First-principles data

Q: What does PET-OMAD-S (machine-learned potential) give for AlSiP (No. 156)?
A: The cell volume (6 atoms) is 122.5 Å³ and the volume per atom is 20.41 Å³.

Task: estimate the MS2 result for zinc-blende boron phosphide (No. 216).
Answer: cell volume (Z = 4) 92.85 Å³ and volume per atom 11.61 Å³

Task: estimate the r2SCAN+rVV10 result for Pd2Pb5Te2 (R-3m).
Answer: cell volume (hexagonal axes, 27 atoms) 769.2 Å³

Q: What does PET-MAD-S 1.6+D3(BJ) (machine-learned potential) give for MgAl2Se2S2 (P2)?
A: The cell volume (7 atoms) is 161.5 Å³.

Task: estimate the r2SCAN+SOC result for Sn₆Ge₅Si (No. 8).
Answer: cell volume (Z = 2) 684.7 Å³

Q: What does rev-vdW-DF2 give for Zn₅Rb (No. 191)?
A: The cell volume is 125.4 Å³ and the number of atoms in the cell is 6.

Q: What does PET-OMat-S (machine-learned potential) give for CuCoGe₂ (No. 58)?
A: The cell volume (Z = 2) is 117.1 Å³.

Q: What does HSE06+D3(BJ) give for Rh₃P₃I₅Cl (No. 157)?
A: The cell volume (Z = 1) is 282.0 Å³.

Q: What does MACE-MPA-0 (machine-learned potential) give for Mg2In3As3 (P4mm)?
A: The cell volume (8 atoms) is 182.7 Å³.

Task: estimate the PET-OMat-S (machine-learned potential) result for Lu₂LaCs₃S₆ (No. 12).
Answer: cell volume (Z = 2) 714.3 Å³ and volume per atom 29.76 Å³

Q: What does DFT-PBEsol give for RuNaF₆ (No. 148) (remark: doubtful: it relaxed to a cell whose proportions differ from the given one's by over 8%)?
A: The cell volume (hexagonal axes, 24 atoms) is 400.2 Å³ and the volume per atom is 16.68 Å³.

Q: What does SevenNet-l3i5 (machine-learned potential) give for IrTiSi (No. 62)?
A: The cell volume (Z = 4) is 176.3 Å³.

Task: estimate the DFT (r2SCAN) result for InNi₃₁ (No. 139).
Answer: cell volume (64 atoms) 691.2 Å³

Q: What does r2SCAN+U give for CuWO4 (P-1)?
A: The cell volume is 145.9 Å³ and the number of atoms in the cell is 12.

Task: estimate the r2SCAN+U result for Pd₄Cu₃AgO₁₂ (No. 204).
Answer: cell volume (Z = 2) 412.4 Å³ and volume per atom 10.31 Å³

Task: estimate the RPBE result for CuAu-ordered InGaSb2 (P-4m2).
Answer: cell volume 137.5 Å³, number of formula units Z 1 and volume per atom 34.39 Å³